Simulation summary

We ran r²SCAN+rVV10 with HSE06 band edges on an InGaSb2 (100) (P-4m2) [zincblende (110)]/WSe2 (0001) (P6_3/mmc) junction and found that its ΔE_v (InGaSb2 relative to WSe2) is 0.664 eV and its ΔE_c (InGaSb2 relative to WSe2) is -0.640 eV. When Ca3Pd2Pt (P4/mmm) is calculated with r²SCAN, the imaginary dielectric function ε_2 (interband only) at 0.5 eV is 49, the imaginary dielectric function ε_2 (interband only) at 0.75 eV is 43, the imaginary dielectric function ε_2 (interband only) at 1 eV is 59, the imaginary dielectric function ε_2 (interband only) at 1.25 eV is 40, the imaginary dielectric function ε_2 (interband only) at 1.5 eV is 22 and the imaginary dielectric function ε_2 (interband only) at 2 eV is 8.9. We ran r²SCAN+rVV10 on Cd2ZnTe2Se (Cmc2_1) and found that its CBM effective mass is 0.11 m₀. When YbZn11 (I4_1/amd) is calculated with r²SCAN, the theoretical electronic band gap E_g with SOC included is 0.00 eV. We ran r²SCAN on the 193Ir Mössbauer resonance in IrSnBi (F-43m) and found that its isomer shift (IS) at the Ir site relative to Ir metal is -0.46 mm/s and its quadrupole splitting ΔE_Q of Ir is 0.00 mm/s. We ran DD-RSH-CAM on ordered SiZr0.5Ti0.5O4 (Cmm2) and found that its theoretical E_gap is 5.11 eV. We ran PET-OMat-S+D3(BJ) (machine-learned potential) on C6H6IP (P2_1/m) (at 2 GPa) and found that its volume per atom is 11.0 Å³/atom. When Ba2ZrTiN4 (P4mm) is calculated with r²SCAN with spin–orbit coupling (remark: The undoped crystal's own electrons and holes change the coefficient by 10 μV/K or more up to 10¹⁸ per cm³ at 900 K, and the second set's often at heavier doping and lower temperature too. Those values hang on the gap, and on giving electrons and holes the same relaxation time. r2SCAN usually makes a gap too narrow. HSE06 gives these bands a gap of 1.86 eV), the ratio of electrical conductivity to relaxation time at 600 K without doping is 0.00017 ×10¹⁸ per Ω m s and the ratio of electrical conductivity to relaxation time at 900 K without doping is 0.012 ×10¹⁸ per Ω m s. We ran r²SCAN on CaIrGa (Imma) and found that its DOS at E_F with SOC is 0.50 per eV per atom. When 1T-SiTe2 (P-3m1) is calculated with r²SCAN+rVV10, the principal component of the electric field gradient at the silicon site is 0.26 ×10²¹ V/m², the Si-site field-gradient asymmetry parameter is 0.00, the principal component of the electric field gradient at the tellurium site is -11.8 ×10²¹ V/m² and the Te-site field-gradient asymmetry parameter is 0.00. We ran HSE06 on YBO3 (yttrium borate) (Cmcm) and found that its theoretical E_gap is 6.01 eV. We ran r²SCAN on NaCl-type lutetium nitride and found that its CBM effective mass is 0.18 m₀. When Rb6SrBr8 (R-3) is calculated with HSE06, the theoretical E_g (direct) is 5.35 eV, the theoretical electronic band gap E_g with SOC included is 5.19 eV and the theoretical smallest same-k valence-to-conduction gap with SOC is 5.19 eV. We ran r²SCAN+rVV10 on amorphous (SiO2)0.758(Al2O3)0.242 (remark: a learned potential made the glass) and found that its c_v (harmonic, 100 K) is 0.261 J/g·K, its c_v (harmonic, 150 K) is 0.418 J/g·K, its c_v (harmonic, 200 K) is 0.552 J/g·K, its c_v (harmonic, 250 K) is 0.663 J/g·K, its c_v (harmonic, 300 K) is 0.756 J/g·K and its c_v (harmonic, 400 K) is 0.894 J/g·K. When fluorine substituting for oxygen in hexagonal zinc metatitanate is calculated with r²SCAN with HSE06 band edges (remark: further charges may be stable), the number of unpaired electrons in the +1 charge state is 0.00 and the number of unpaired electrons in the 0 charge state is 1. When BiB3S6 (P1) is calculated with r²SCAN, the Pugh's ratio B/G is 1.37, the longitudinal sound velocity is 4.68 km/s, the v_t is 2.85 km/s, the Debye-averaged speed of sound is 3.15 km/s, the Debye temperature (Θ_D) is 361 K and the κ_ph,min is 0.86 W/(m·K). When Sc5TiCu6 (Immm) is calculated with r²SCAN, the Drude plasma energy ħΩ_p is 3.50 eV, the rms electron group velocity at E_F is 3.44 ×10⁵ m/s, the product of electrical resistivity ρ and carrier mean free path λ is 14.5 ×10⁻¹⁶ Ω m², the minimum plasma frequency is 2.88 eV, the ω_p,max is 3.85 eV and the ρ × λ (best axis) is 12.9 ×10⁻¹⁶ Ω m². We ran r²SCAN with HSE06 band edges on nitrogen substituting for oxygen in layered perovskite BaLa2In2O7 (Wyckoff site 8h, x = 0, y = 0.5, z = 0.11, growth conditions giving the lowest defect formation energy) (remark: further charges may be stable) and found that its defect formation energy at the valence band maximum (q = +3) is -0.36 eV, its defect formation energy at the valence band maximum (q = +2) is 0.72 eV, its defect formation energy at the valence band maximum (q = +1) is 1.83 eV, its defect formation energy at the valence band maximum (q = 0) is 2.95 eV and its defect formation energy at the valence band maximum (q = -1) is 4.56 eV. When Fe2Co3Pd (P4mm) is calculated with r²SCAN+rVV10, the volume per atom is 11.9 Å³/atom. We ran PBEsol+DMFT on phosphorus substituting for arsenic (5-fold site) in Ca2Ni3As4 (P4mm) (sublattice concentration 1/16) and found that its largest lasting magnetic moment of any d shell in the paramagnetic regime is 0.092 μ_B and its largest equal-time local magnetic moment of any d shell is 0.993 μ_B. We ran r²SCAN on Y3RhPt2ZnSn2 (Amm2) and found that its ħω_p (intraband, unscreened) is 3.65 eV, its minimum unscreened ħω_p over polarizations is 2.80 eV, its lowest plasmon excitation energy is 14.72 eV, its solar absorptance at zero transmittance is 48 %, its T_vis of a 10 nm film is 26 % and its width of the hyperbolic region is 0.00 eV. We ran r²SCAN with spin–orbit coupling on conduction electrons in Sc2TeS2 (Immm) (remark: The undoped crystal's own electrons and holes change the coefficient by 10 μV/K or more up to 10¹⁸ per cm³ at 900 K, and the second set's often at heavier doping and lower temperature too. Those values hang on the gap, and on giving electrons and holes the same relaxation time. r2SCAN usually makes a gap too narrow. HSE06 gives these bands a gap of 1.43 eV) and found that its maximum S²σ/τ at room temperature for abs(S) ≥ 100 μV/K is 7.4 ×10¹⁰ W/(m K² s). When holes in Pb(OH)Br (Pnma) is calculated with r²SCAN with spin–orbit coupling, the Seebeck coefficient at 900 K and a carrier concentration of 1e+18 cm⁻³ is 770 μV/K, the Seebeck coefficient at 900 K and a carrier concentration of 1e+19 cm⁻³ is 572 μV/K, the Seebeck coefficient at 900 K and a carrier concentration of 1e+20 cm⁻³ is 375 μV/K and the Seebeck coefficient at 900 K and a carrier concentration of 1e+21 cm⁻³ is 183 μV/K. When Hg2OsCl8 (C2/m) is calculated with r²SCAN+rVV10, the theoretical E_gap is 1.27 eV. When a neutral carbon vacancy (next to 4 Hf and 2 Ti) in HfTi2C3 (I4/mmm) (30-atom simulation cell) is calculated with r²SCAN, the mean outward NN displacement Δr around the defect is 0.067 Å and the maximum atomic displacement in the host lattice is 0.131 Å. When C6Al2Cl10N2S4 (P-1) (+2% uniaxial strain along [001], other dimensions held) is calculated with r²SCAN+D4 (remark: doubtful), the CBM effective mass is 2.35 m₀. When Pt2Te (C2/m) is calculated with r²SCAN, the formation energy per atom is -0.18 eV atom⁻¹. We ran r²SCAN on Ti4AlC2Bi (P-6m2) and found that its width of the hyperbolic region is 0.00 eV and its mean interband ε″ (800–2500 nm) is 35. We ran r²SCAN on Pb7In16TiO40 (Fmm2) and found that its formation energy per atom is -1.58 eV atom⁻¹. When Mn4CoRu3 (P4/mmm) is calculated with r²SCAN with spin–orbit coupling, the local orbital moment on Co for spin quantisation along the a axis is 0.043 μ_B. When CaY2CuAu2In3 (Amm2) is calculated with r²SCAN, the stiffness coefficient c44 is 43.4 GPa, the stiffness coefficient c55 is 58.6 GPa and the stiffness coefficient c66 is 55.5 GPa. When La5Ga4 (C2/m) is calculated with HSE06 (remark: doubtful: it includes the strain energy of another functional's geometry), the formation energy per atom is -0.61 eV atom⁻¹.